Simulation summary

BeCd4Te5 (R3m, No. 160) by r2SCAN meta-GGA => cell volume (hexagonal axes) 983.1 Å³, number of formula units Z 3
B2Al3As5 (I-4m2, No. 119) by DFT-LDA => unit cell volume 367.9 Å³, number of formula units Z 2
Ni8V (I4/mmm, No. 139) by DFT (PBEsol) => unit cell volume (Z = 2) 189.1 Å³
ReSi (P2_13, No. 198) by MACE-MPA-0 (machine-learned potential) => unit cell volume 111.7 Å³, number of formula units Z 4
Ga2PBi (I-42d) by PBEsol+D3(BJ) => cell volume (Z = 4) 393.7 Å³
CaCO6S (C2, No. 5) by r2SCAN meta-GGA => volume of the conventional unit cell (18 atoms) 269.3 Å³
Nb2CSTe (Cm, No. 8) by r²SCAN+D3(BJ) => conventional cell volume 175.6 Å³, number of formula units Z 2
Zr2HfSiO8 (Pmm2, No. 25) by DFT (PBE) => volume of the conventional unit cell 132.0 Å³, number of formula units Z 1
BaSrYFeO6 (F-43m) by DFT (PBEsol) => unit-cell volume 525.2 Å³, number of formula units Z 4, volume per atom 13.13 Å³
Sc3GaO6 (R3, No. 146) by SevenNet-l3i5 (machine-learned potential) => unit-cell volume (hexagonal axes) 344.1 Å³, number of atoms in the cell 30
Ga4PAs3 (R3m, No. 160) by DFT (PBEsol) => volume of the conventional unit cell (hexagonal axes) 528.2 Å³, number of formula units Z 3
IrNiGe (P63/mmc) by SevenNet-l3i5 (machine-learned potential) => unit cell volume 78.65 Å³, number of formula units Z 2
HfMoO5 (Pm) by PET-MAD-S 1.6 (machine-learned potential) => unit cell volume 94.45 Å³, number of formula units Z 1
WC-type NbN (P-6m2, No. 187) by PET-OMat-S (machine-learned potential) => unit cell volume 22.22 Å³, number of formula units Z 1, volume per atom 11.11 Å³
Zn3Hg3STe5 (P3m1, No. 156) by PBEsol+D3(BJ) => cell volume V 351.1 Å³, number of formula units Z 1
AlAuMoTi (Pmmm, No. 47) by r2SCAN meta-GGA => unit cell volume (Z = 1) 62.28 Å³